DFT results

Q: What does PBEsol give for GdPtSi [I41md, #109]?
A: The cell volume is 239.2 Å³ and the number of atoms in the cell is 12.

Q: What does HSE06 give for Ba3MgGe2 [Ibam]?
A: The conventional cell volume is 851.8 Å³ and the number of formula units Z is 4.

Task: estimate the CHGNet 0.3.0 (machine-learned potential) result for SiGe [P-6m2, #187].
Answer: volume of the conventional unit cell 88.68 Å³, number of formula units Z 2 and volume per atom 22.17 Å³

Task: estimate the PET-OMAD-S (machine-learned potential) result for antifluorite dipotassium telluride.
Answer: unit cell volume (Z = 4) 530.0 Å³

Task: estimate the LDA result for perovskite lanthanum scandium oxide.
Answer: volume of the unit cell (20 atoms) 255.6 Å³

Q: What does MACE-MPA-0 (machine-learned potential) give for W2Pt3Au3 [P4mm, #99]?
A: The volume of the conventional unit cell is 133.9 Å³ and the number of atoms in the cell is 8.

Task: estimate the HSE06 result for Ag5Al2 [I4/mmm, #139].
Answer: unit cell volume 235.1 Å³, number of formula units Z 2 and volume per atom 16.79 Å³

Task: estimate the r2SCAN result for Au8GaSi2 [C2/m, #12].
Answer: volume of the unit cell 392.5 Å³, number of formula units Z 2 and volume per atom 17.84 Å³

Task: estimate the r2SCAN result for NdNi4Si [Cmmm].
Answer: unit cell volume (Z = 2) 165.8 Å³

Q: What does PET-OMat-S (machine-learned potential) give for ZnTl2SnAs4 [I-42m, #121]?
A: The volume of the conventional unit cell is 466.2 Å³, the number of formula units Z is 2 and the volume per atom is 29.14 Å³.

Task: estimate the r2SCAN result for PbGe4O9 [C2].
Answer: volume of the conventional unit cell (28 atoms) 357.0 Å³ and volume per atom 12.75 Å³

Q: What does PBEsol give for Zr2NbSb [Ama2, #40]?
A: The unit cell volume (16 atoms) is 321.8 Å³.

Task: estimate the SCAN result for CuAu-ordered GaAlN2 [P-4m2, #115].
Answer: cell volume V 44.19 Å³, number of formula units Z 1 and volume per atom 11.05 Å³

Q: What does r2SCAN give for CaFe2O4-type BaDy2O4?
A: The cell volume (28 atoms) is 435.4 Å³.

Q: What does r2SCAN give for CdAl4As4S [R3m, #160]?
A: The unit cell volume (hexagonal axes, Z = 3) is 698.1 Å³.

Q: What does PBE give for AlSc3O6 [R3, #146]?
A: The cell volume (hexagonal axes) is 329.5 Å³ and the number of formula units Z is 3.

Q: What does r2SCAN give for K3NaZn2F8 [P-3m1, #164]?
A: The volume of the unit cell is 225.3 Å³, the number of formula units Z is 1 and the volume per atom is 16.09 Å³.

Q: What does rSCAN give for magnesium monosulfide [P63mc, #186]?
A: The unit-cell volume is 179.9 Å³, the number of atoms in the cell is 8 and the volume per atom is 22.49 Å³.

Q: What does PBEsol give for TaPt7Si8 [Pm, #6]?
A: The unit cell volume is 240.7 Å³ and the number of formula units Z is 1.

Q: What does SevenNet-l3i5+D3(BJ) (machine-learned potential) give for MgHg4Zn2Se7 [Imm2]?
A: The unit-cell volume is 756.4 Å³, the number of atoms in the cell is 28 and the volume per atom is 27.02 Å³.

Q: What does r2SCAN-L give for calcium dioxide [Immm, #71]?
A: The volume of the unit cell is 76.43 Å³, the number of atoms in the cell is 6 and the volume per atom is 12.74 Å³.

Q: What does HSE06 give for CaYAgS3 [P21/m, #11]?
A: The unit cell volume (Z = 2) is 267.6 Å³ and the volume per atom is 22.30 Å³.

Task: estimate the r2SCAN result for SrMg4Pd2 [P42/mnm].
Answer: conventional cell volume 306.5 Å³ and number of formula units Z 2

Task: estimate the PBE+D3(BJ) result for SiSSe [P3m1, #156].
Answer: unit cell volume 57.97 Å³, number of atoms in the cell 3 and volume per atom 19.32 Å³

Task: estimate the r2SCAN result for BaMg2Sb2 [P-3m1, #164].
Answer: volume of the conventional unit cell 162.8 Å³ and number of atoms in the cell 5

Task: estimate the r2SCAN+rVV10 result for lithium hexafluorogermanate [P-31m, #162].
Answer: conventional cell volume 85.11 Å³, number of formula units Z 1 and volume per atom 9.457 Å³

Task: estimate the r2SCAN result for CoRh2O4 [Fd-3m].
Answer: volume of the unit cell (Z = 8) 614.3 Å³

Task: estimate the MACE-MPA-0 (machine-learned potential) result for Pt5Rh3 [R-3m, #166].
Answer: cell volume V (hexagonal axes, 24 atoms) 362.0 Å³ and volume per atom 15.09 Å³

Q: What does r2SCAN give for Cs2Na3H5 [C2/m]?
A: The volume of the unit cell is 411.7 Å³ and the number of formula units Z is 2.

Task: estimate the r2SCAN result for Si2GeO6 [C222, #21].
Answer: unit cell volume (Z = 2) 260.7 Å³ and volume per atom 14.48 Å³

Q: What does MS2 give for delta-YH2 [Fm-3m]?
A: The volume of the unit cell (Z = 4) is 139.7 Å³ and the volume per atom is 11.64 Å³.

Q: What does SevenNet-0 (machine-learned potential) give for neodymium dioxide [C2/m, #12]?
A: The cell volume is 177.3 Å³ and the number of formula units Z is 4.